Simulation summary

1. IrCo₂Cu₂Al [Imm2, No. 44]: v2-sregTM DOS near EF (about ±0.2 eV) 0.816 states/eV per atom, spin polarization near the Fermi level -36.20 %, maximum spin magnetic moment on a single atom 1.518 μ_B
2. MgSnPb₃Se₅ [Cm, No. 8]: r²SCAN+rVV10 (remark: doubtful: it includes the strain energy of another functional's geometry) enthalpy of mixing ΔH_mix from the C2/m end members MgPb₄Se₅ and MgSn₄Se₅ -0.530 meV per atom
3. Lu2W3O12 [R-3c]: DFT-r2SCAN computed band gap Eg 5.11 eV
4. K₂VBr₄Cl₂ [C2/m, No. 12]: r²SCAN+U+rVV10 shifted to the HSE06 gap RI at 589 nm (36° from the c axis) 2.34, n(589 nm) at 35° from the b axis 2.40, principal refractive index at 589 nm (52° from a) 2.82
5. Ca₄Bi₆O₁₃ [Amm2, No. 38], mobile electrons: r²SCAN with spin–orbit coupling 900 K Seebeck coefficient when doped to 1e+18 carriers per cubic centimeter -640 μV K⁻¹, 900 K Seebeck coefficient when doped to 1e+19 carriers per cubic centimeter -442 μV K⁻¹, 900 K Seebeck coefficient when doped to 1e+20 carriers per cubic centimeter -244 μV K⁻¹, 900 K Seebeck coefficient when doped to 1e+21 carriers per cubic centimeter -58 μV K⁻¹
6. defect chalcopyrite ZnGa2Se4 [I-4]: DFT-HSE06 lattice thermal conductivity along the a axis at 300 K from the Boltzmann transport equation with HSE06 7.65 W m⁻¹ K⁻¹, HSE06 phonon thermal conductivity in the b direction at 300 K from Boltzmann transport theory 7.65 W m⁻¹ K⁻¹, BTE-predicted c-direction phonon thermal conductivity κph at 300 K in HSE06 10.99 W m⁻¹ K⁻¹, phonon mean free path at 50% cumulative lattice thermal conductivity at 300 K (BTE, HSE06) 118.4 nm, directionally averaged lattice thermal conductivity κL of the isotopically pure crystal at 300 K from the HSE06 phonon BTE 9.04 W m⁻¹ K⁻¹, four-phonon scattering fraction for heat-carrying phonons at 300 K (BTE, HSE06) 7.8 %
7. CaSe₂O₅ (calcium pyroselenite) [Pbca, No. 61], point defect C(O), site 8c at 0.21 0.21 0.01: r²SCAN with HSE06 band edges (remark: further charges may be stable) ZPL position for electron capture by a center of charge +1 3.02 eV, lattice reorganization energy λ (e⁻ capture, initial q = +1) 0.80 eV, average vibrational quantum for electron capture by a centre of charge +1 94 meV, Eem (radiative e⁻ capture, initial charge +1) 2.23 eV, full width at half maximum of the emission band at 300 K for electron capture at charge +1 0.66 eV
8. TiNb₁₄Al [P4/mmm, No. 123]: DFT-r2SCAN C11 232 GPa, C12 134 GPa, C13 132 GPa, C33 233 GPa, C44 18.7 GPa, C66 35.6 GPa
9. Ru3Os on amorphous HfO2: r²SCAN with HSE06 band edges (remark: a learned potential made the glass; doubtful) hole injection barrier 3.43 eV
10. TlRhVCl6 [P312]: r²SCAN+U+rVV10 Rh atomic magnetic moment μ(Rh) 0.08 μ_B, V atomic magnetic moment μ(V) 2.43 μ_B
11. V₂Al [I4/mmm, No. 139]: DFT-r2SCAN C11 190 GPa, C12 99.1 GPa, C13 80.8 GPa, C33 236 GPa, C44 120 GPa, C66 127 GPa
12. Pd5Ag2Zn [I4/mmm]: DFT-r2SCAN CIE 1976 lightness 83, a* -1, color parameter b* 6, CIELAB chroma C* 6
13. InSn₄Te₅ [R-3m, No. 166]: r²SCAN+rVV10 formation enthalpy -0.30 eV atom⁻¹
14. La₂CuGaSe₅ [Cmc2₁, No. 36], point defect Ga(La), site 4a at 0 0.12 0, in the growth that favours it most: r²SCAN+rVV10 with HSE06 band edges (remark: further charges may be stable) formation energy for EF in the middle of the band gap 1.36 eV
15. α-strontium monoaluminate: Boltzmann equation in r²SCAN proportion of κL due to wave-like phonon tunnelling at 300 K (Boltzmann equation, r2SCAN) 20.46 %, ratio of κL in the most conductive direction to that in the least conductive at 300 K (Boltzmann transport, r²SCAN) 1.15, lowest directional κL at 300 K (r2SCAN, phonon BTE) 2.51 W m⁻¹ K⁻¹, mean relative phonon linewidth at 300 K (r2SCAN) 2.3 %, r2SCAN BTE lattice thermal conductivity at 300 K, averaged over x, y and z 2.73 W m⁻¹ K⁻¹
16. HfPt₉Ga₂ [P4/mmm, No. 123]: DFT-r2SCAN hafnium 5d density of states at the Fermi energy per eV per hafnium atom 0.16, platinum 5d density of states at the Fermi energy per eV per platinum atom 0.68, gallium 4s density of states at the Fermi energy per eV per gallium atom 0.046, gallium 4p density of states at the Fermi energy per eV per gallium atom 0.085